DFT results

| Formula | Space group | Method | Result |
|---|---|---|---|
| monoclinic Ge$_{3}$As$_{2}$P | #12 | r2SCAN+rVV10 shifted to the HSE06 gap | n(0) 3.51; high-frequency dielectric constant ε$_{∞}$ 12.3; index of refraction n for 589 nm light 4.07; long-wavelength birefringence 0.017; 589 nm birefringence 0.474; optical absorption edge at 1 μm⁻¹ (direct transitions only) 1.39 eV |
| LaRuPbSi | P21/m | r2SCAN+rVV10 | density of states N(E) averaged over approximately E$_{F}$ ± 0.4 eV 0.413 states/eV per atom |